Computed values

Formula; Space group; Theory; Result
hexagonal MgGa; #187; SevenNet-l3i5 (machine-learned potential); unit cell volume (Z = 1) 39.86 Å³
orthorhombic TiW3; #71; EAM (force field); "volume of the unit cell 130.2 Å³; number of formula units Z 2"
tetragonal AgZn2AlO4; #121; DFT (PBEsol); "unit cell volume 193.0 Å³; number of atoms in the cell 16"
tetragonal AlTaO4; #88; DFT (PBE); "unit-cell volume 236.2 Å³; number of atoms in the cell 24"
SbAsO4; P21/m; r²SCAN+D4; "unit cell volume (12 atoms) 177.4 Å³; volume per atom 14.78 Å³"
rhombohedral NaSc2Ti6Mo2N11; #166; r2SCAN meta-GGA; cell volume (hexagonal axes, 66 atoms) 662.6 Å³
cubic Mg2Pd; #225; DFT (PBE); "unit cell volume 252.6 Å³; number of atoms in the cell 12"
rhombohedral CuGa; #146; r2SCAN meta-GGA; "cell volume (hexagonal axes, 24 atoms) 327.4 Å³; volume per atom 13.64 Å³"
cubic CePt3; #221; DFT (PBEsol); volume of the conventional unit cell (Z = 1) 69.44 Å³
orthorhombic Sc3MoC3; #63; r2SCAN meta-GGA; "cell volume V 393.1 Å³; number of atoms in the cell 28"
triclinic Cd2CuP2O8; #2; SevenNet-l3i5 (machine-learned potential); "volume of the conventional unit cell (Z = 1) 172.6 Å³; volume per atom 13.28 Å³"
cubic CdHe2TiF6; #225; SevenNet-l3i5 (machine-learned potential); "unit-cell volume 562.5 Å³; number of atoms in the cell 40"
AgCuGa2Te2Se2; C2; r²SCAN+rVV10; unit-cell volume (16 atoms) 410.4 Å³
trigonal InGa3P3Sb; #156; AM05; "cell volume 188.2 Å³; number of formula units Z 1; volume per atom 23.53 Å³"
tetragonal Y3Ru2Ag; #123; DFT (PBEsol); "unit cell volume 121.9 Å³; number of atoms in the cell 6; volume per atom 20.31 Å³"
Hf2ZrSnSe8; C2/m; rev-vdW-DF2; volume of the conventional unit cell (Z = 2) 624.7 Å³
monoclinic CsAsF4; #4; r2SCAN meta-GGA; unit cell volume (12 atoms) 250.7 Å³
TaNbTe8; P422; SevenNet-0 (machine-learned potential); "volume of the unit cell 306.3 Å³; number of formula units Z 1; volume per atom 30.63 Å³"
trigonal InAl5P6; #156; r2SCAN meta-GGA; "volume of the conventional unit cell 256.4 Å³; number of atoms in the cell 12"
monoclinic Hf2ZrSe6; #12; PBE+D3(BJ); "volume of the unit cell (Z = 2) 436.6 Å³; volume per atom 24.26 Å³"
cubic V6SnSb; #200; HSE06 hybrid DFT; unit cell volume (8 atoms) 117.1 Å³
trigonal CdHg2S3; #156; Stillinger-Weber (force field); "volume of the conventional unit cell 150.2 Å³; number of atoms in the cell 6"
rhombohedral SrBi2SnO6; #155; MACE-MPA-0 (machine-learned potential); unit cell volume (hexagonal axes, Z = 3) 525.2 Å³
tetragonal Cd3ZnSe4; #121; MACE-MPA-0 (machine-learned potential); "unit cell volume 455.3 Å³; number of formula units Z 2"